monoclinic C1 Cl1 La1 N2 (space group P2_1/m)
functional: hybrid DFT (HSE06)
theoretical bandgap energy: 4.66 eV

rhombohedral Cl6 Li1 Os1 (space group R-3)
functional: GW (G₀W₀@HSE06)
theoretical bandgap energy: 2.66 eV

In1 Pt1 Zn1, (110)-cut slab, film thickness ~11 Å
functional: hybrid DFT (HSE06)
theoretical bandgap energy: 0.00 eV

Lu(IO3)3 (space group P21/c)
functional: hybrid DFT (HSE06)
theoretical bandgap energy: 5.18 eV

hexagonal Ba1 Cl1 H1 O1 (space group P6_3mc)
functional: r2SCAN+D3(BJ)
theoretical bandgap energy: 5.24 eV

orthorhombic As1 Rh1 Y2 (space group Amm2)
functional: DFT (r2SCAN)
theoretical bandgap energy: 0.00 eV

monoclinic As2 Ca1 Cu1 O7 (space group P2_1/c)
functional: r2SCAN+U
theoretical bandgap energy: 2.73 eV

cubic F3 Mg3 N1 (space group Pm-3m)
functional: GW (G₀W₀@r2SCAN)
theoretical bandgap energy: 7.05 eV

CaTi2O4 (space group Cmcm)
functional: TPSS
theoretical bandgap energy: 0.00 eV

tetragonal Ba4 I1 Sb1 Te2 (space group I4/mmm)
functional: vdW-DF-cx
theoretical bandgap energy: 0.92 eV

tetragonal As1 Ir2 La1 Sn1 (space group P4/nmm)
functional: DFT (r2SCAN)
theoretical bandgap energy: 0.00 eV

hexagonal Ge2 Mn3 Sn1 (space group P6/mmm)
functional: HSE03
theoretical bandgap energy: 0.00 eV

KNa2AuO2 (space group Pnnm)
functional: hybrid DFT (HSE06)
theoretical bandgap energy: 3.57 eV

monoclinic Br5 Mn1 Sc1 (space group C2/c)
functional: hybrid DFT (HSE06)
theoretical bandgap energy: 3.90 eV

hexagonal FeInO3 (space group P6_3/mmc)
functional: HSEsol
theoretical bandgap energy: 3.01 eV

InSbF4 (space group P21/c)
functional: hybrid DFT (HSE06)
theoretical bandgap energy: 3.83 eV

monoclinic niobium pentoxide (space group C2/m)
functional: OFR2
remark: doubtful: it relaxed to a cell whose proportions differ from the given one's by over 8%
theoretical bandgap energy: 2.58 eV
expt.: Nb2O5 (amorphous): band gap 3.4 eV

La3MnInS7 (space group P63)
functional: hybrid DFT (HSE06)
theoretical bandgap energy: 3.08 eV

trigonal Fe1 H1 In2 O5 (space group P3m1)
functional: hybrid DFT (HSE06)
theoretical bandgap energy: 3.14 eV

(10-10) hexagonal Au1 In1 surface (space group P6_3/mmc), film 7.4 angstroms in thickness
functional: HISS+SOC
theoretical bandgap energy: 0.00 eV
expt.: bulk Au1 In1 (phase not stated): band gap 0 eV (a metal, no gap)

monoclinic C3H3BrN2S3 (space group P2_1/m), (001) in-plane biaxial strain of -1.5%
functional: rVV10
theoretical bandgap energy: 1.34 eV

tetragonal Ru1 Zn2 Zr3 (space group I4/mmm), I4/mmm-ordered, unlike-pair fraction 67%
functional: SG4
theoretical bandgap energy: 0.00 eV

rock salt tantalum carbide
functional: hybrid DFT (HSE06)
theoretical bandgap energy: 0.00 eV

monoclinic Au1 In1 Te3 Zr1 (space group P2_1/m)
functional: hybrid DFT (HSE06)
theoretical bandgap energy: 0.25 eV

monoclinic Li2Sn(OH)6·2H2O (space group P2_1/c)
functional: hybrid DFT (HSE06)
theoretical bandgap energy: 6.33 eV

orthorhombic In1 Sb1 Se3 (space group Cmc2_1), ε_[100] = +1.5%, uniaxial
functional: DFT (LDA)
remark: doubtful: the gap is so narrow that the bands may be crossed or inverted
theoretical bandgap energy: 0.04 eV
expt.: unstrained In1 Sb1 Se3 (α, orthorhombic): band gap 1.1 eV

orthorhombic Co1 Cu1 La2 Si4 (space group Amm2)
functional: revTPSS
theoretical bandgap energy: 0.00 eV

ScTaCo2Bi2 (space group Pmn21), (100) surface, 8.6 Å film
functional: HSE03+SOC
theoretical bandgap energy: 0.43 eV

rhombohedral lithium hexafluoroaurate (space group R-3)
functional: DFT (r2SCAN)
theoretical bandgap energy: 2.64 eV

tetragonal Pt1 Rh2 Ru1 (space group P4/mmm)
functional: rev-vdW-DF2
theoretical bandgap energy: 0.00 eV

tetragonal Ga4 Pt3 Y1 (space group P4/mmm)
functional: DFT (r2SCAN)
theoretical bandgap energy: 0.00 eV

Mg4Ce2PtCu (space group Amm2)
functional: DFT (r2SCAN)
theoretical bandgap energy: 0.00 eV